When monoclinic Zn₄SeTe₂S in Cm, #8 is calculated with DFT-HSE06, the cell parameter a is 15.35 Å, the b lattice parameter is 4.142 Å, the cell parameter along the c axis is 7.145 Å, the density is 5.188 g/cm³, the mean distance to the closest neighbouring atom is 2.471 Å and the angle β between the conventional lattice vectors a and c is 117.8 degrees.
When Pb substituting for Tl (site 2 of 2) in CoTl2GeO6 in R3 (1 in 8) is calculated with DFT-r2SCAN, the cell parameter a is 5.403 Å, the cell parameter along the c axis is 13.54 Å, the doped-site bond distance d_avg, averaged over the 3 nearest neighbours is 2.316 Å and the relative variation of the volume per atom is 0.316 %.